Computed values

SnInZr [#63]
functional: r2SCAN+SOC
unit-cell volume (Z = 4): 272.3 Å³

Zn2SnCdTe4 [#39]
functional: PBEsol
unit-cell volume: 1061 Å³
number of atoms in the cell: 32
volume per atom: 33.16 Å³

TiZrBa2O6 [#38]
functional: SevenNet-l3i5 (machine-learned potential)
unit-cell volume: 285.1 Å³
number of atoms in the cell: 20

V4ZnCu3O14 [#1]
functional: r2SCANh
unit-cell volume (22 atoms): 290.6 Å³

BiI [Fm-3m]
functional: r2SCAN+rVV10
unit-cell volume: 296.2 Å³
number of formula units Z: 4
volume per atom: 37.03 Å³

VS3 [#11]
functional: r²SCAN
unit-cell volume: 148.3 Å³
number of atoms in the cell: 8

CoPd2PtGe8 [C2]
functional: r²SCAN
unit-cell volume: 396.7 Å³
number of atoms in the cell: 24

GaIn2Se3 [#12]
functional: rVV10
unit-cell volume: 688.2 Å³
number of atoms in the cell: 24
volume per atom: 28.67 Å³

TaTi2YO8 [#119]
functional: LDA
unit-cell volume (Z = 2): 289.7 Å³
volume per atom: 12.07 Å³

SnCdLi2Se2Te2 [#5]
functional: HSE06
unit-cell volume: 469.0 Å³
number of atoms in the cell: 16

Al5BN3P3 [#8]
functional: r²SCAN
unit-cell volume: 334.1 Å³
number of formula units Z: 2
volume per atom: 13.92 Å³

Li [#225]
functional: r²SCAN
unit-cell volume: 84.41 Å³
number of atoms in the cell: 4

TaY6O12 [#148]
functional: PBEsol
unit-cell volume (hexagonal axes): 758.2 Å³
number of formula units Z: 3

Co7Mo4Ti2 [#160]
functional: MACE-MPA-0 (machine-learned potential)
unit-cell volume (hexagonal axes): 496.8 Å³
number of formula units Z: 3

Ti3AlN [Pm-3m]
functional: OFR2
unit-cell volume: 68.89 Å³
number of formula units Z: 1
volume per atom: 13.78 Å³

wurtzite InP [#186]
functional: LDA
unit-cell volume: 99.57 Å³
number of formula units Z: 2
volume per atom: 24.89 Å³

PdMg3Ca [#62]
functional: r²SCAN
unit-cell volume (20 atoms): 473.0 Å³

CrTi4S4 [#87]
functional: MACE-MPA-0 (machine-learned potential)
unit-cell volume (18 atoms): 288.7 Å³

Ca3SeSi2C [#65]
functional: TM
unit-cell volume (14 atoms): 377.9 Å³

AlGa2Zn5 [#55]
functional: r²SCAN
unit-cell volume: 244.0 Å³
number of atoms in the cell: 16
volume per atom: 15.25 Å³

BaIBr [#160]
functional: r2SCAN+rVV10
unit-cell volume (hexagonal axes, Z = 3): 401.1 Å³

Y2InSc2N5 [#107]
functional: LAK
unit-cell volume (20 atoms): 267.9 Å³

C4N5S3 [#2]
functional: r2SCAN+rVV10
unit-cell volume: 325.7 Å³
number of atoms in the cell: 24

HfTaN [#129]
functional: PBEsol
unit-cell volume: 85.01 Å³
number of formula units Z: 2